Calculated properties

Ga₃PSb₂ (space group Imm2) by DFT (LDA) => unit cell volume 298.4 Å³, number of atoms in the cell 12, volume per atom 24.87 Å³
Pt₅IrGe₂Si (space group Amm2) by OFR2 => unit cell volume 272.4 Å³, number of formula units Z 2
La2GaSn (space group Amm2) by DFT-PBEsol => unit cell volume 232.2 Å³, number of formula units Z 2
Cu₂ZnBr₄ (space group I4̄2m) by r2SCAN+D3(BJ) => unit cell volume (Z = 2) 344.2 Å³